First-principles data

When negative charge carriers (e⁻) in hemimorphite (Zn$_4$Si$_2$O$_7$(OH)$_2$·H$_2$O) is calculated with r2SCAN + SOC, the highest power factor normalised by the relaxation time at 300 K is 2.7 ×10¹⁰ W/(m K² s), the highest power factor normalised by the relaxation time at 600 K is 7.6 ×10¹⁰ W/(m K² s) and the highest power factor normalised by the relaxation time at 900 K is 14 ×10¹⁰ W/(m K² s).